Calculated properties

We ran DFT-r2SCAN on cubic HfPdCuZn (space group #216) and found that its plasma frequency is 5.18 eV, its rms Fermi velocity is 5.31 ×10⁵ m/s and its resistivity times mean free path is 10.2 ×10⁻¹⁶ Ω m².
When orthorhombic Nb₂Ru₂In (space group #63) is calculated with DFT-r2SCAN, the plasma frequency is 2.69 eV, the rms Fermi velocity is 4.14 ×10⁵ m/s, the resistivity times mean free path is 31.5 ×10⁻¹⁶ Ω m², the lowest plasma frequency is 1.52 eV, the highest plasma frequency is 3.14 eV and the resistivity times mean free path along best axis is 21.8 ×10⁻¹⁶ Ω m².
We ran DFT-r2SCAN on CaFeZnP (space group P4/nmm) and found that its plasma frequency is 4.08 eV, its rms Fermi velocity is 4.90 ×10⁵ m/s, its resistivity times mean free path is 18.6 ×10⁻¹⁶ Ω m², its lowest plasma frequency is 1.76 eV, its highest plasma frequency is 4.84 eV and its resistivity times mean free path along best axis is 14.4 ×10⁻¹⁶ Ω m².
When monoclinic NiIr₃ (space group #12) is calculated with DFT-r2SCAN, the plasma frequency is 6.24 eV, the rms Fermi velocity is 4.67 ×10⁵ m/s, the resistivity times mean free path is 6.65 ×10⁻¹⁶ Ω m², the lowest plasma frequency is 4.06 eV, the highest plasma frequency is 7.38 eV and the resistivity times mean free path along best axis is 4.98 ×10⁻¹⁶ Ω m².
We ran DFT-r2SCAN on UPdGa (space group P-62m) and found that its plasma frequency is 1.43 eV, its rms Fermi velocity is 1.22 ×10⁵ m/s, its resistivity times mean free path is 34.2 ×10⁻¹⁶ Ω m², its lowest plasma frequency is 1.38 eV, its highest plasma frequency is 1.46 eV and its resistivity times mean free path along best axis is 34.2 ×10⁻¹⁶ Ω m².
When orthorhombic BaGa₂Si₂ (space group #62) is calculated with DFT-r2SCAN, the plasma frequency is 1.64 eV, the rms Fermi velocity is 4.45 ×10⁵ m/s, the resistivity times mean free path is 87.8 ×10⁻¹⁶ Ω m², the lowest plasma frequency is 1.03 eV, the highest plasma frequency is 2.25 eV and the resistivity times mean free path along best axis is 50.2 ×10⁻¹⁶ Ω m².
We ran DFT-r2SCAN on Ca2YPt3 (space group Cmmm) and found that its plasma frequency is 5.30 eV, its rms Fermi velocity is 7.89 ×10⁵ m/s, its resistivity times mean free path is 14.5 ×10⁻¹⁶ Ω m², its lowest plasma frequency is 5.20 eV, its highest plasma frequency is 5.36 eV and its resistivity times mean free path along best axis is 13.8 ×10⁻¹⁶ Ω m².
When monoclinic Pt₂Ge₃ (space group #11) is calculated with DFT-r2SCAN, the plasma frequency is 4.59 eV, the rms Fermi velocity is 6.60 ×10⁵ m/s, the resistivity times mean free path is 16.6 ×10⁻¹⁶ Ω m², the lowest plasma frequency is 3.21 eV, the highest plasma frequency is 5.16 eV and the resistivity times mean free path along best axis is 13.6 ×10⁻¹⁶ Ω m².
When orthorhombic VCrB₃ (space group #63) is calculated with DFT-r2SCAN, the plasma frequency is 2.52 eV, the rms Fermi velocity is 2.51 ×10⁵ m/s, the resistivity times mean free path is 21.5 ×10⁻¹⁶ Ω m², the lowest plasma frequency is 2.20 eV, the highest plasma frequency is 2.67 eV and the resistivity times mean free path along best axis is 19.1 ×10⁻¹⁶ Ω m².
When trigonal CoRh₂ (space group #164) is calculated with DFT-r2SCAN, the plasma frequency is 5.96 eV, the rms Fermi velocity is 4.10 ×10⁵ m/s, the resistivity times mean free path is 6.53 ×10⁻¹⁶ Ω m², the lowest plasma frequency is 3.12 eV, the highest plasma frequency is 6.95 eV and the resistivity times mean free path along best axis is 4.94 ×10⁻¹⁶ Ω m².
When orthorhombic LaY₅Au₆ (space group #65) is calculated with DFT-r2SCAN, the plasma frequency is 4.41 eV, the rms Fermi velocity is 5.65 ×10⁵ m/s, the resistivity times mean free path is 15.0 ×10⁻¹⁶ Ω m², the lowest plasma frequency is 4.35 eV, the highest plasma frequency is 4.53 eV and the resistivity times mean free path along best axis is 14.3 ×10⁻¹⁶ Ω m².
When monoclinic Mo₃Ga₈ (space group #12) is calculated with DFT-r2SCAN, the plasma frequency is 0.88 eV, the rms Fermi velocity is 2.77 ×10⁵ m/s, the resistivity times mean free path is 198 ×10⁻¹⁶ Ω m², the lowest plasma frequency is 0.71 eV, the highest plasma frequency is 1.05 eV and the resistivity times mean free path along best axis is 172 ×10⁻¹⁶ Ω m².
When trigonal KUAu₂Sb₂ (space group #164) is calculated with r²SCAN+rVV10, the plasma frequency is 1.63 eV, the rms Fermi velocity is 3.76 ×10⁵ m/s, the resistivity times mean free path is 73.5 ×10⁻¹⁶ Ω m², the lowest plasma frequency is 0.24 eV, the highest plasma frequency is 1.98 eV and the resistivity times mean free path along best axis is 49.6 ×10⁻¹⁶ Ω m².
We ran DFT-r2SCAN on hexagonal ErPt₂Sn (space group #194) and found that its plasma frequency is 4.85 eV, its rms Fermi velocity is 6.55 ×10⁵ m/s, its resistivity times mean free path is 14.6 ×10⁻¹⁶ Ω m², its lowest plasma frequency is 3.32 eV, its highest plasma frequency is 5.45 eV and its resistivity times mean free path along best axis is 12.1 ×10⁻¹⁶ Ω m².
We ran DFT-r2SCAN on Sr6In2O (space group Fm-3m) and found that its plasma frequency is 2.47 eV, its rms Fermi velocity is 3.36 ×10⁵ m/s, its resistivity times mean free path is 33.0 ×10⁻¹⁶ Ω m² and its spin polarisation of current is -14 %.
When monoclinic BaSbP (space group #11) is calculated with r²SCAN+rVV10, the plasma frequency is 3.43 eV, the rms Fermi velocity is 6.97 ×10⁵ m/s, the resistivity times mean free path is 34.0 ×10⁻¹⁶ Ω m², the lowest plasma frequency is 0.70 eV, the highest plasma frequency is 5.01 eV and the resistivity times mean free path along best axis is 19.4 ×10⁻¹⁶ Ω m².
When Y4Rh2Pd (space group I-42d) is calculated with DFT-r2SCAN, the plasma frequency is 2.25 eV, the rms Fermi velocity is 3.76 ×10⁵ m/s, the resistivity times mean free path is 39.0 ×10⁻¹⁶ Ω m², the lowest plasma frequency is 2.16 eV, the highest plasma frequency is 2.29 eV and the resistivity times mean free path along best axis is 37.6 ×10⁻¹⁶ Ω m².
When orthorhombic Ca₂AgSi₃ (space group #70) is calculated with DFT-r2SCAN, the plasma frequency is 1.65 eV, the rms Fermi velocity is 3.69 ×10⁵ m/s, the resistivity times mean free path is 69.1 ×10⁻¹⁶ Ω m², the lowest plasma frequency is 1.27 eV, the highest plasma frequency is 1.81 eV and the resistivity times mean free path along best axis is 58.2 ×10⁻¹⁶ Ω m².
We ran DFT-r2SCAN on Y2Cu3Ga (space group Imm2) and found that its plasma frequency is 4.53 eV, its rms Fermi velocity is 4.55 ×10⁵ m/s, its resistivity times mean free path is 11.6 ×10⁻¹⁶ Ω m², its lowest plasma frequency is 4.13 eV, its highest plasma frequency is 4.74 eV and its resistivity times mean free path along best axis is 10.3 ×10⁻¹⁶ Ω m².
We ran DFT-r2SCAN on orthorhombic MgGa₂Al (space group #62) and found that its plasma frequency is 5.30 eV, its rms Fermi velocity is 7.98 ×10⁵ m/s, its resistivity times mean free path is 14.9 ×10⁻¹⁶ Ω m², its lowest plasma frequency is 3.55 eV, its highest plasma frequency is 6.47 eV and its resistivity times mean free path along best axis is 10.7 ×10⁻¹⁶ Ω m².
When tetragonal Ti₄CoZn (space group #123) is calculated with DFT-r2SCAN, the plasma frequency is 3.18 eV, the rms Fermi velocity is 3.33 ×10⁵ m/s, the resistivity times mean free path is 17.0 ×10⁻¹⁶ Ω m², the lowest plasma frequency is 1.51 eV, the highest plasma frequency is 3.74 eV and the resistivity times mean free path along best axis is 12.1 ×10⁻¹⁶ Ω m².
When tetragonal ScRu₂Ga (space group #123) is calculated with DFT-r2SCAN, the plasma frequency is 5.82 eV, the rms Fermi velocity is 4.86 ×10⁵ m/s, the resistivity times mean free path is 7.83 ×10⁻¹⁶ Ω m², the lowest plasma frequency is 5.34 eV, the highest plasma frequency is 6.67 eV and the resistivity times mean free path along best axis is 5.80 ×10⁻¹⁶ Ω m².
When triclinic Ca₃Cr₃N₅ (space group #2) is calculated with DFT-r2SCAN, the plasma frequency is 0.80 eV, the rms Fermi velocity is 1.23 ×10⁵ m/s, the resistivity times mean free path is 108 ×10⁻¹⁶ Ω m², the lowest plasma frequency is 0.49 eV, the highest plasma frequency is 1.11 eV and the resistivity times mean free path along best axis is 60.8 ×10⁻¹⁶ Ω m².
We ran r²SCAN+rVV10 on La4GeSbN (space group Cmcm) and found that its plasma frequency is 2.26 eV, its rms Fermi velocity is 3.25 ×10⁵ m/s, its resistivity times mean free path is 34.0 ×10⁻¹⁶ Ω m², its lowest plasma frequency is 1.54 eV, its highest plasma frequency is 2.58 eV and its resistivity times mean free path along best axis is 26.6 ×10⁻¹⁶ Ω m².